DFT results

crystal, space group, method, ρ [g/cm^3], energy relative to competing phases [meV atom⁻¹], cohesive energy per atom [eV atom⁻¹], D(E_F) [per eV per atom]
U₂TaC₃, P6₃/mmc, r²SCAN, 14.25, 111, 7.33, 0.62